## monoclinic CaCuH4Rb [P21/m]
r2SCAN meta-GGA results
elastic modulus c46: -0.2 GPa

## tetragonal NbPt2 [I4/mmm]
DFT-LDA results
electronic density of states near the Fermi level (within about 0.2 eV): 0.490 states/eV per atom
mean Fermi speed: 4.597 10⁵ m/s

## monoclinic AgYZn11 [C2/m]
r2SCAN meta-GGA results
elastic modulus c44: 75.8 GPa
elastic modulus c55: 55.2 GPa
elastic modulus c66: 52.6 GPa
elastic modulus c15: 2.6 GPa
elastic modulus c25: 1.0 GPa
elastic modulus c35: -0.4 GPa

## orthorhombic AuGa2GeSr [Imm2]
r2SCAN meta-GGA results
real part of the dielectric function at 633 nm: -6.9
imaginary dielectric function ε_2(633 nm): 13

## monoclinic Br6SrTiTl [Cc]
HSE06 hybrid DFT results
magnitude of the largest Ti magnetic moment within atomic spheres: 0.87 μ_B

## monoclinic AgAlAu6Sr2 [C2/m]
r2SCAN meta-GGA results
heat of formation: -0.52 eV per atom

## tetragonal B2CPt2Y [I4/mmm], +2% axial strain along [001] at fixed cross-section
r2SCAN+SOC results
electronic density of states near the Fermi level (within about 0.2 eV): 0.352 states/eV per atom
strain energy: 5.995 meV atom⁻¹
uniaxial stress σ (positive in tension): 7.419 GPa

## LaPtIn [P-62m]
r2SCAN meta-GGA results
room-temperature resistivity: 68.0 μΩ cm